{"compound": "Mg6 N1 Sn2", "space_group": "Fm-3m", "method": "r²SCAN", "CIE L*": 81, "redness (a*)": -2, "colour coordinate b*": -3, "chroma (C*ab)": 3}
{"compound": "HfZrNb14", "space_group": "Cmmm", "method": "r²SCAN", "CIE L*": 78, "redness (a*)": 3, "colour coordinate b*": 1, "chroma (C*ab)": 3}